Simulation summary

With PBEsol, we obtain for the (11-20) surface plane of AgCu3 (R-3m, #166) (6.6 Å thick film) a workfunction of 4.40 eV.
With r2SCAN, we obtain for La2Cu2Si (Cmmm, #65) a number of 3p electrons per silicon atom in filled states of 3.0 and a Si 3p-band center vs. EF (occupied states) of -1.83 eV.